Calculated properties

When thorium silicate (I4<sub>1</sub>/amd, no. 141) is calculated with HSE06, on the structure from r²SCAN, the electronic contribution to the relative permittivity at the HSE06 level is 3.36.